Computed values

Crystal, Space group, System, Theory, Remark, Result
TaNb₄Pt, "P2₁/m, #11", -, r²SCAN, -, spectral extent of optical hyperbolicity 0.00 eV; average interband ε₂ between 800 and 2500 nm 69
HfTi₂Pt₄Sb₄, "I4̄2m, #121", "(110)-oriented surface, HfPt₂Sb₂-terminated, with Pt beneath, from the bulk band edges", r²SCAN, -, CBM depth below vacuum 3.79 eV
Rb2GaNpS5, Cmc21, -, r2SCAN+rVV10, -, formation enthalpy -1.31 eV per atom
juangodoyite Na2Cu(CO3)2, P21/c, -, r2SCAN+SOC, -, orbital moment μ_L of Cu for b-axis magnetisation 0.024 μ_B; m_orb(Cu) for M ∥ [0.54 0 1] 0.025 μ_B
Zr₃NbC₄, "Pm3̄m, #221", -, r²SCAN, -, formation enthalpy -0.91 eV per atom
TbCu₄Al₈, "I4/mmm, #139", -, r²SCAN, -, ħω_max 48 meV
C₂₂H₃₂N₂NiO₁₀, "P1, #1", -, r2SCAN+rVV10, -, formation enthalpy -0.41 eV per atom
CaMg₅P₄, "P3̄m1, #164", temp. 600 K, r²SCAN, -, force from third-order IFCs as % of that from second-order IFCs at classical thermal displacements 27; percent 4-phonon contribution to τ⁻¹ of heat-carrying phonons 23; percent of lattice heat conduction due to interband phonon tunneling 25
TlLa3O6, Cmc21, -, r²SCAN, -, theoretical density 7.15 g/cm³; ΔE vs. competing phases -3 meV/atom; energy of cohesion 6.07 eV per atom
Mg₆MnN₅, "P6₃/mcm, #193", -, r2SCAN shifted to the HSE06 gap, -, direct absorption edge (α = 1 μm⁻¹) 3.24 eV; calculated absorption onset relative to the band gap 0.64 eV; direct absorption edge (α = 10 μm⁻¹) 3.62 eV; α at 589 nm (direct transitions only) 0.00 per μm; theoretical maximum power conversion efficiency of a 0.5 μm thick solar cell from direct absorption 3.7 %
MnRh₃Ga₄, "P4/mmm, #123", -, r2SCAN+SOC, -, magnetic anisotropy constant K 0.91 MJ/m³; MAE 0.62 meV per magnetic atom; anisotropy field 7.8 T; magnetic hardness parameter κ 3.64; theoretical (BH)_max 17 kJ/m³; spin magnetization 0.29 T
SnCdSe₂, "Pmmn, #59", -, HSE, doubtful: it includes the strain energy of another functional's geometry, formation enthalpy -0.46 eV per atom
Zr3NbPd12, P4/mmm, -, r²SCAN, -, calculated electronic band gap 0.00 eV
Ca₂Pd₆Ge, "C2/m, #12", -, r²SCAN, -, "ħω_p (intraband, unscreened) 3.63 eV; smallest principal Drude plasma energy ħω_p 3.26 eV; −ε′/ε″ (633 nm) 0.31; solar absorptivity of the opaque material 39 %; T_vis of a 10 nm film 29 %; spectral extent of optical hyperbolicity 0.00 eV"
Sr₅Bi₃F, "I4/mcm, #140", p-type carriers, HSE06+SOC, -, thermoelectric power (TEP) at 600 K with doping of 1e+18 per cubic centimetre 44 uV/K; thermoelectric power (TEP) at 600 K with doping of 1e+19 per cubic centimetre 155 uV/K; thermoelectric power (TEP) at 600 K with doping of 1e+20 per cubic centimetre 88 uV/K
Ta3Ru, P4/mmm, -, r²SCAN, -, perceptual lightness L* 79; colour parameter a* 1; yellowness (b*) 2; colour coordinate C* (CIELAB) 2